Calculated properties

AlHf2Zn (Amm2); DFT (r2SCAN); CIE L*: 73; CIELAB a*: 0.00; b* value: 8; metric chroma C*ab: 8
ordered Zr0.5Ti0.5Cu (Fm-3m); DFT (r2SCAN); CIE L*: 69; CIELAB a*: 10; b* value: -3; metric chroma C*ab: 10
Ba3BiO (Pm-3m); r²SCAN+rVV10; CIE L*: 57; CIELAB a*: -7; b* value: -13; metric chroma C*ab: 15
AsBi2SeY4 (P2/m); r²SCAN+rVV10; CIE L*: 65; CIELAB a*: 2; b* value: -5; metric chroma C*ab: 5
AgAuZnZr (F-43m); DFT (r2SCAN); CIE L*: 75; CIELAB a*: -1; b* value: -2; metric chroma C*ab: 2
Mo3Ta (P21/m); DFT (r2SCAN); CIE L*: 81; CIELAB a*: 1; b* value: -1; metric chroma C*ab: 1
CoIrTiZr (F-43m); DFT (r2SCAN); CIE L*: 74; CIELAB a*: -2; b* value: -2; metric chroma C*ab: 3
Fe2Zn3 (I4/mmm); DFT (r2SCAN); CIE L*: 78; CIELAB a*: 4; b* value: 4; metric chroma C*ab: 6
RhAu2Ga8 (C2/m); DFT (r2SCAN); CIE L*: 88; CIELAB a*: 0.00; b* value: 4; metric chroma C*ab: 4
RhTaTi3 (C2/m); DFT (r2SCAN); CIE L*: 81; CIELAB a*: 1; b* value: 5; metric chroma C*ab: 5
YPd5Ga2 (Immm); DFT (r2SCAN); CIE L*: 82; CIELAB a*: 0.00; b* value: 0.00; metric chroma C*ab: 0.00
Au4Ga4Rb (I4/m); DFT (r2SCAN); CIE L*: 84; CIELAB a*: -3; b* value: 0.00; metric chroma C*ab: 3